Simulation summary

We ran PET-MAD-S 1.6 (machine-learned potential) on a (11-20)-oriented surface of rhombohedral NaHS (space group No. 160) (6.6 Å thick film) and found that its surface energy is 0.31 J/m². When the (201) surface of Mo2MnB2 (space group P4/mbm) (ending in B over Mo) is calculated with r2SCAN, the surface energy is 3.01 J/m². When the (110) surface of CuZn2InS4 (space group I-4) is calculated with r2SCAN, the surface energy is 0.96 J/m². We ran PBEsol on a (010)-oriented surface of monoclinic Hf₂CuGe (hafnium copper germanide) (space group No. 11) (5.6 Å thick film) and found that its surface energy is 2.11 J/m². We ran r2SCAN on the (20-23) surface of RuTa4N3 (space group P-6m2) and found that its surface energy is 2.85 J/m². We ran TM on a (100)-oriented surface of monoclinic CaTl₂I₄ (calcium thallium iodide) (space group No. 12) (19.6 Å thick film) (remark: doubtful: it includes the strain energy of another functional's geometry) and found that its surface energy is 0.05 J/m². When a (100)-oriented surface of tetragonal MgZr₂Ti intermetallic (space group No. 123) (outermost layer a half layer of MgTi, subsurface 2 Zr) is calculated with r2SCAN, the surface energy is 1.73 J/m². We ran r2SCAN on the (01-12) surface of Zr2PTe (space group R3m) and found that its surface energy is 1.02 J/m². We ran r2SCAN on a (111)-oriented surface of tetragonal HoNiB₄ (holmium nickel boride) (space group No. 139) (outermost layer 3 B, subsurface 4 B) and found that its surface energy is 2.00 J/m². When a (01-12)-oriented surface of calcite-type ScBO₃ (space group No. 167) (outermost layer a half layer of O, subsurface a half layer of BO, a half layer of O and Sc) is calculated with r2SCAN, the surface energy is 1.13 J/m². When a (101)-oriented surface of tetragonal YFeB (yttrium iron boride) (space group No. 129) (12.7 Å thick film) is calculated with PBEsol, the surface energy is 1.99 J/m². We ran r2SCAN+rVV10 on a (021)-oriented surface of monoclinic AgSn₂As₃ (silver tin arsenide) (space group No. 9) and found that its surface energy is 0.60 J/m². When the (001) surface of TlPb2InSe4 (space group C2/m) is calculated with r2SCAN, the surface energy is 0.17 J/m². We ran r2SCAN+rVV10 on a (100)-oriented surface of cubic ordered InSb₀.₁₂₅As₀.₈₇₅ (space group No. 216) and found that its surface energy is 0.81 J/m². We ran r2SCAN+U on a (01-12)-oriented surface of rhombohedral NiSn(BO₃)₂ (space group No. 148) and found that its surface energy is 1.17 J/m². When the (001) surface of BeAl2S4 (space group I-42m) is calculated with r2SCAN, the surface energy is 0.68 J/m². We ran r2SCAN on a (10-1)-oriented surface of monoclinic Al₈O₅(BO₄)(BO₃)₃ (space group No. 12) (outermost layer 4 O, subsurface Al, a half layer of Al₂O₂B₄ and O) and found that its surface energy is 1.13 J/m². We ran r2SCAN+rVV10 on a (104)-oriented surface of tetragonal Ta₅W₃ intermetallic (space group No. 123) and found that its surface energy is 3.26 J/m². We ran r2SCAN on a (001)-oriented surface of tetragonal ThSn₂N (thorium tin nitride) (space group No. 129) (same orientation, cut at a different position) and found that its surface energy is 0.83 J/m². We ran PET-OMat-S (machine-learned potential) on a (010)-oriented surface of monoclinic Sn₅BiSe₆ (tin bismuth selenide) (space group No. 12) (12.4 Å thick film) and found that its surface energy is 0.18 J/m². When a (010)-oriented surface of orthorhombic ZrAgBe intermetallic (space group No. 63) is calculated with r2SCAN, the surface energy is 1.52 J/m². When the (110) surface of CaTe2O5 (space group P21/c) is calculated with r2SCAN, the surface energy is 0.41 J/m². When the (11-20) surface of GdAl2Si2 (space group P-3m1) (8.3 Å film) is calculated with r2SCAN+SOC (remark: doubtful: it includes the strain energy of another functional's geometry), the surface energy is 1.17 J/m². We ran r2SCAN on the (211) surface of Cu8Ag (space group I4/mmm) and found that its surface energy is 1.62 J/m².